Simulation summary

tetragonal LiTiPtIn (P4/nmm, tetragonal)
functional: r²SCAN
total spin moment: 0.00 μB/formula unit

rhombohedral GdGa₃O₆ (R3, rhombohedral)
functional: LDA+U
remark: another spin order may be lower
total spin moment: 7.0 μB/formula unit

hexagonal Hf₆MnAs₂ (P-62m, hexagonal)
functional: r²SCAN
remark: doubtful; other calculations of this phase find no net moment
total spin moment: 2.36 μB/formula unit

CsAuSiP2 (Cmme)
functional: r²SCAN
total spin moment: 0.00 μB/formula unit

rhombohedral La₃O₄ (R-3m, rhombohedral)
functional: r²SCAN
remark: the magnetic order is undecided
total spin moment: 1.00 μB/formula unit

triclinic La₄Co₃FeO₁₂ (P-1, triclinic)
functional: r²SCAN
total spin moment: 0.00 μB/formula unit

AgFeO2 (R-3m)
functional: LAK
remark: other calculations of this phase find no net moment
total spin moment: 2.30 μB/formula unit

Fe2Pt2Ga (C2/m)
functional: r²SCAN
remark: another spin order may be lower
total spin moment: 6.46 μB/formula unit

tetragonal Cu₄SiP₈ (I4₁/a, tetragonal)
functional: r²SCAN
total spin moment: 0.00 μB/formula unit

hexagonal Zr₆CuTe₂ (P-62m, hexagonal)
functional: r²SCAN
total spin moment: 0.00 μB/formula unit

ZrIr (Pm-3m)
functional: B3LYP
total spin moment: 0.21 μB/formula unit

orthorhombic LaBiAl₂O₆ (Pmc2₁, orthorhombic)
functional: r²SCAN
total spin moment: 0.00 μB/formula unit

trigonal CdPa₂O₆ (P-31m, trigonal)
functional: HSE
total spin moment: 0.00 μB/formula unit

FeCoAl2 (P4/mmm)
functional: GGA-PBEsol
remark: the magnetic order is undecided
total spin moment: 0.4 μB/formula unit

orthorhombic Fe₃PtB₂ (Fmm2, orthorhombic)
functional: AM05
remark: another spin order may be lower
total spin moment: 6.13 μB/formula unit

tetragonal Co₃CuBe₂Si₂ (P-4m2, tetragonal)
functional: r²SCAN
total spin moment: 1.9 μB/formula unit

monoclinic ThCu₅Sb₃ (P2₁/m, monoclinic)
functional: r2SCAN+rVV10
total spin moment: 0.00 μB/formula unit

monoclinic MgV₂Cl₆ (C2/m, monoclinic)
functional: PBEsol+SOC
remark: not the ground state
total spin moment: 6.00 μB/formula unit

orthorhombic Fe₃AlGe₂ (Cmmm, orthorhombic)
functional: r²SCAN
remark: another spin order may be lower
total spin moment: 5.95 μB/formula unit

L10 NiFe (P4/mmm, tetragonal)
functional: optB88-vdW
total spin moment: 3.12 μB/formula unit

rhombohedral NaCoF₆ (R-3, rhombohedral)
functional: HSE
remark: another spin order may be lower
total spin moment: 2.0 μB/formula unit

rhombohedral Na₅Sb₂H (R3m, rhombohedral)
functional: r²SCAN
total spin moment: 0.00 μB/formula unit

tetragonal RaGdMn₂O₅ (P4/mmm, tetragonal)
functional: r2SCAN+U
total spin moment: 7.00 μB/formula unit

tetragonal Sr₂CuIrO₆ (I4/m, tetragonal)
functional: r²SCAN
remark: the magnetic order is undecided
total spin moment: 0.00 μB/formula unit